Calculated properties

formula & symmetry & method & remark & total spin moment per formula unit [μB] \\
\hline
Ru3Ni2 & R-3m & SCAN+rVV10 & another spin order may be lower & 1.42 \\
Co₁₄AgRh & Cm & r²SCAN & another spin order may be lower & 26.18 \\